Simulation summary

Calculations on YNi4Si (space group Cmmm) with r2SCAN meta-GGA yield a ρ_a(300 K) of 19 μΩ cm, a b-axis resistivity at 300 K of 12 μΩ cm and a ρ (I ∥ c) at 300 K of 15 μΩ cm.
With r2SCAN meta-GGA, we obtain for Zr3NiRhPdAl3 (space group P-6) a ρ_a(300 K) of 200 μΩ cm and a ρ (I ∥ c) at 300 K of 17 μΩ cm.
With r2SCAN meta-GGA, we obtain for YAl2Ge2 (space group P-3m1) a ρ_a(300 K) of 13 μΩ cm and a ρ (I ∥ c) at 300 K of 120 μΩ cm.
With r2SCAN meta-GGA, we obtain for Ba2TaO4 (space group I4/mmm) a ρ_a(300 K) of 27 μΩ cm and a ρ (I ∥ c) at 300 K of 68 μΩ cm.
With r2SCAN meta-GGA, we obtain for Ca2IrPdZn (space group Imm2) a ρ_a(300 K) of 12 μΩ cm, a b-axis resistivity at 300 K of 19 μΩ cm and a ρ (I ∥ c) at 300 K of 12 μΩ cm.
Calculations on NbNiAs2 (space group Pnma) with r2SCAN meta-GGA yield a ρ_a(300 K) of 44 μΩ cm, a b-axis resistivity at 300 K of 42 μΩ cm and a ρ (I ∥ c) at 300 K of 65 μΩ cm.
Calculations on Sc2MgRh4In (space group P4/mmm) with r2SCAN meta-GGA yield a ρ_a(300 K) of 7.7 μΩ cm and a ρ (I ∥ c) at 300 K of 7.7 μΩ cm.
With r2SCAN meta-GGA, we obtain for CsGa7 (space group R-3m) a ρ_a(300 K) of 70 μΩ cm and a ρ (I ∥ c) at 300 K of 740 μΩ cm.